Calculated properties

* TiMoGe (Pnma): GGA-PBEsol electronic DOS in a window of about ±0.4 eV centered on the Fermi energy 0.550 states/eV per atom
* Zr2RuPtGe2 (Pmc2_1): vdW-DF electronic DOS in a window of about ±0.4 eV centered on the Fermi energy 0.606 states/eV per atom